Simulation summary

When BeNaAs in P63/mmc, #194 is calculated with HSE06 with spin–orbit coupling, the ratio of a-axis electrical conductivity to relaxation time at 900 K without doping is 0.00015 ×10¹⁸ per Ω m s and the undoped conductivity σ along lattice vector c divided by scattering time τ at 900 K is 5.8e-05 ×10¹⁸ per Ω m s.